Computed values

Within PBEsol, HfSi3O8 (C2) is found to have a unit cell volume (Z = 2) of 430.9 Å³.